DFT results

## monoclinic Hf2Te3SCl4 (space group No. 8)
evGW0@r2SCAN results
theoretical E_gap: 1.92 eV

## orthorhombic TaNiSi (space group No. 62)
r2SCAN results
imaginary dielectric function ε2 (interband only) at 3 eV: 15
imaginary dielectric function ε2 (interband only) at 5 eV: 11

## Sr2ZnN2 (space group I4/mmm), Zn vacancy
r2SCAN with HSE06 band edges results
(2+/3+) defect level above the top of the valence band: 0.24 eV
(2+/3+) defect level below the bottom of the conduction band: 1.43 eV
(1+/2+) defect level above the top of the valence band: 0.91 eV
(1+/2+) defect level below the bottom of the conduction band: 0.77 eV

## K4BaSi3O9 (space group Ama2)
r2SCAN shifted to the HSE06 gap results
n(0): 1.59
high-frequency dielectric constant: 2.54
589 nm refractive index: 1.61
Δn(λ → ∞): 0.006
optical anisotropy Δn (589 nm): 0.006
V-number: 65

## LaPd2Bi (space group Pmmn)
HSE06 results
theoretical band gap with SOC: 0.00 eV

## rhombohedral Ir3Se8 (space group No. 148)
r2SCAN results
shear elastic modulus: 63 GPa
Young modulus: 155 GPa

## orthorhombic ScTi2N3 (space group No. 71)
r2SCAN results
rms atomic displacement of scandium per Cartesian direction at 0 K: 0.037 angstrom
rms atomic displacement of titanium per Cartesian direction at 0 K: 0.039 angstrom
rms atomic displacement of nitrogen per Cartesian direction at 0 K: 0.049 angstrom

## EuIrSi3 (space group I4mm)
r2SCAN results
mean on-site interatomic force constant (IFC) for Eu: 107 N/m
mean on-site interatomic force constant (IFC) for Ir: 288 N/m
mean on-site interatomic force constant (IFC) for Si: 139 N/m

## trigonal BaMgPd2Zn2 (space group No. 164)
WC results
cell volume per atom: 20.9 A^3/atom

## 1T-TiSe2 (space group P-3m1)
optB86b-vdW results
sliding barrier ΔE_slide: 4.02 meV/Å^2
barrier height for layer gliding (at the higher-barrier gap where there are two): 4.02 meV/Å^2

## orthorhombic TiV3Ru4 (space group No. 47)
r2SCAN results
unscreened free-carrier plasma energy ħω_p: 5.03 eV
lowest principal unscreened plasma frequency: 4.21 eV
energy of the lowest-lying plasmon: 10.91 eV
percentage of solar radiation absorbed by an opaque slab: 38 %
VLT (10 nm film): 11 %
width of the hyperbolic frequency range: 0.00 eV

## triclinic C9H16ClNO5 (space group No. 2)
r2SCAN+rVV10 results
a-axis hole effective mass: 2.2 m_e

## orthorhombic BaCaCuN (space group No. 63)
r2SCAN results
E_form: -0.47 eV atom⁻¹

## cubic ScS(100) with a tetragonal Co2B(211) overlayer
r2SCAN+rVV10 results
ideal work of separation (W_sep): 2.16 J/m2
shortest nearest-neighbour distance across the interface: 2.44 angstrom
contact potential difference V_CPD: 2.16 eV

## AlCl3 (space group C2/m), at 600 K
r2SCAN+rVV10 results
median phonon group velocity (heat-carrying modes, minimum-κ direction): 1.7 km s⁻¹
median lifetime of heat-carrying phonons along the direction of lowest thermal conductivity: 6.7 ps

## monoclinic C13H12N2O4 (space group No. 4)
r2SCAN+rVV10 results
electron effective mass for density of states calculations: 6.9 m_e
effective conduction band density of states (300 K): 4.5e+20 cm^-3
energy separation between the two lowest conduction bands: 0.00 eV
hole effective mass: 9.6 m_e
valence-band density-of-states effective mass: 8.7 m_e
valence band effective density of states Nv at 300 K: 6.4e+20 cm^-3

## trigonal Y2AlF9 (space group No. 164)
r2SCAN results
in-plane (ab) hole effective mass: 4.8 m_e
hole effective mass along c: 5.5 m_e

## orthorhombic Ti3PdC (space group No. 63)
r2SCAN results
volume-normalized absorption cross section of a small nanosphere in water (400–700 nm): 17 μm²/μm³
volume-normalized absorption cross section of a small nanosphere in water (700–1350 nm): 5.0 μm²/μm³

## trigonal ZnBeF4 (space group No. 152)
r2SCAN results
crystal density: 3.29 g cm⁻³
decomposition energy ΔEd (compound minus competing phases): 77 meV atom⁻¹
cohesive energy of the solid: 4.43 eV atom⁻¹

## hexagonal ScPt5 (space group No. 189)
r2SCAN results
Sc 3d partial density of states at the Fermi level per eV per Sc atom: 0.17
Pt 5d partial density of states at the Fermi level per eV per Pt atom: 0.93

## AgInSn (space group I4mm)
HSE06 results
theoretical E_gap: 0.00 eV

## cubic Mo3Mg (space group No. 223)
HSE06 results
bulk modulus B: 210 GPa

## rhombohedral MgNi4O8 (space group No. 166)
GW (G₀W₀@r2SCAN) results
quasiparticle weight at the valence band maximum: 0.56
renormalisation factor Z at the conduction-band minimum: 0.66

## Na4CuAuAs2 (space group C2/m), at 300 K
r2SCAN results
frequency at which the normalised accumulated lattice thermal conductivity for 100 nm crystallites reaches 50%: 41 cm⁻¹
frequency at which the normalised accumulated lattice thermal conductivity for 100 nm crystallites reaches 90%: 138 cm⁻¹